Computed values

We ran DFT (r2SCAN) on BiPtScO$_{6}$ (space group P4$_{2}$nm) (at T = 600 K) and found that its lattice thermal conductivity (a) is 5.8 W/(m K), its lattice thermal conductivity (b) is 5.8 W/(m K) and its lattice thermal conductivity (c) is 6.5 W/(m K).

When skutterudite CeOs$_{4}$P$_{12}$ (at T = 300 K) is calculated with DFT (r2SCAN), the lattice thermal conductivity is 19 W/(m K), the isotopically pure lattice thermal conductivity is 19 W/(m K), the lattice thermal conductivity in 100 nm grains is 7.9 W/(m K), the lattice thermal diffusivity is 8.4 mm²/s, the isochoric heat capacity is 2.24 MJ/(m³ K) and the heat capacity weighted anharmonic linewidth percent of frequency is 0.36. As measured, CeOs4P12 (Im-3) has a thermal conductivity of 10.5 W/(m K) (filled skutterudite, LaFe4P12 type, 5e+19 carriers per cm³, 298 K, p-type, as-grown).

When Ba$_{2}$TiOF$_{6}$ (space group Cc) (at T = 300 K) is calculated with DFT (r2SCAN), the lattice thermal conductivity is 1.5 W/(m K), the isotopically pure lattice thermal conductivity is 1.5 W/(m K), the lattice thermal conductivity in 100 nm grains is 1.3 W/(m K), the lattice thermal diffusivity is 0.63 mm²/s, the isochoric heat capacity is 2.32 MJ/(m³ K) and the heat capacity weighted anharmonic linewidth percent of frequency is 4.7.

We ran r2SCAN+rVV10 on TlErP$_{2}$Se$_{6}$ (space group P2$_{1}$) (at T = 300 K) and found that its lattice thermal conductivity is 0.70 W/(m K), its isotopically pure lattice thermal conductivity is 0.70 W/(m K), its lattice thermal conductivity in 100 nm grains is 0.51 W/(m K), its lattice thermal diffusivity is 0.47 mm²/s, its isochoric heat capacity is 1.49 MJ/(m³ K) and its heat capacity weighted anharmonic linewidth percent of frequency is 2.3.

We ran r2SCAN+rVV10 on Mg$_{2}$MnTe$_{3}$ (space group Cc) (at T = 300 K) and found that its lattice thermal conductivity (a) is 9.8 W/(m K), its lattice thermal conductivity (b) is 9.3 W/(m K) and its lattice thermal conductivity (c) is 9.3 W/(m K).

We ran DFT (r2SCAN) on BaC$_{4}$O$_{4}$ (barium squarate) (space group I4/mcm) (at T = 300 K) and found that its lattice thermal conductivity (a) is 3.0 W/(m K), its lattice thermal conductivity (b) is 3.0 W/(m K) and its lattice thermal conductivity (c) is 4.5 W/(m K).

When Ba2Ag2NpS5 (space group C2/m) (at 300 K) is calculated with r2SCAN+rVV10, the lattice thermal conductivity (a) is 1.4 W/(m K), the lattice thermal conductivity (b) is 2.3 W/(m K) and the lattice thermal conductivity (c) is 1.1 W/(m K).

When CaHfV$_{2}$O$_{8}$ (space group I$\bar{4}$m2) (at T = 300 K) is calculated with DFT (r2SCAN), the lattice thermal conductivity (a) is 4.4 W/(m K), the lattice thermal conductivity (b) is 4.4 W/(m K) and the lattice thermal conductivity (c) is 5.0 W/(m K).

We ran r2SCAN+U on Sr$_{2}$AlVO$_{5}$ (space group Ima2) (at T = 600 K) and found that its lattice thermal conductivity (a) is 2.0 W/(m K), its lattice thermal conductivity (b) is 2.6 W/(m K) and its lattice thermal conductivity (c) is 3.1 W/(m K).

When tsumoite (bismuth monotelluride) (at T = 300 K) is calculated with r2SCAN+rVV10 (remark: metallic, and in good metals electrons carry most of the heat; the lattice part leaves out scattering by electrons, so may be too high), the lattice thermal conductivity is 1.4 W/(m K), the isotopically pure lattice thermal conductivity is 1.4 W/(m K), the lattice thermal conductivity in 100 nm grains is 1.1 W/(m K), the lattice thermal diffusivity is 1.2 mm²/s, the isochoric heat capacity is 1.17 MJ/(m³ K) and the heat capacity weighted anharmonic linewidth percent of frequency is 1.9.

We ran DFT (r2SCAN) on ZrRuIrGa (space group F-43m) (at 600 K) and found that its lattice thermal conductivity is 5.4 W/(m K), its isotopically pure lattice thermal conductivity is 5.5 W/(m K), its lattice thermal conductivity in 100 nm grains is 4.3 W/(m K), its lattice thermal diffusivity is 2.1 mm²/s, its isochoric heat capacity is 2.63 MJ/(m³ K) and its heat capacity weighted anharmonic linewidth percent of frequency is 1.1.

We ran DFT (r2SCAN) on scheelite-type lithium scandium tetrafluoride (at T = 600 K) and found that its lattice thermal conductivity is 3.0 W/(m K), its isotopically pure lattice thermal conductivity is 3.0 W/(m K), its lattice thermal conductivity in 100 nm grains is 2.8 W/(m K), its lattice thermal diffusivity is 0.80 mm²/s, its isochoric heat capacity is 3.78 MJ/(m³ K) and its heat capacity weighted anharmonic linewidth percent of frequency is 7.9.

When MnZrO$_{3}$ (space group R3c) (at T = 600 K) is calculated with r2SCAN+U, the lattice thermal conductivity is 3.6 W/(m K), the isotopically pure lattice thermal conductivity is 3.6 W/(m K), the lattice thermal conductivity in 100 nm grains is 2.8 W/(m K), the lattice thermal diffusivity is 1.1 mm²/s, the isochoric heat capacity is 3.19 MJ/(m³ K) and the heat capacity weighted anharmonic linewidth percent of frequency is 6.0.

We ran DFT (r2SCAN) on Ca2Mg2GeSi (space group P4mm) (at 300 K) and found that its lattice thermal conductivity (a) is 5.0 W/(m K), its lattice thermal conductivity (b) is 5.0 W/(m K) and its lattice thermal conductivity (c) is 3.7 W/(m K).

When Cs$_{3}$LaY$_{2}$S$_{6}$ (space group C2/m) (at T = 300 K) is calculated with r2SCAN+rVV10, the lattice thermal conductivity (a) is 3.1 W/(m K), the lattice thermal conductivity (b) is 2.7 W/(m K) and the lattice thermal conductivity (c) is 2.2 W/(m K).

When Cu$_{3}$SbSe$_{4}$ (space group P$\bar{4}$3m) (at T = 300 K) is calculated with DFT (r2SCAN) (remark: metallic, and in good metals electrons carry most of the heat; the lattice part leaves out scattering by electrons, so may be too high), the lattice thermal conductivity is 5.0 W/(m K), the isotopically pure lattice thermal conductivity is 5.0 W/(m K), the lattice thermal conductivity in 100 nm grains is 2.8 W/(m K), the lattice thermal diffusivity is 2.8 mm²/s, the isochoric heat capacity is 1.76 MJ/(m³ K) and the heat capacity weighted anharmonic linewidth percent of frequency is 3.3. Experiment gives Cu3SbSe4 (I-42m) a thermal conductivity of 3 W/(m K).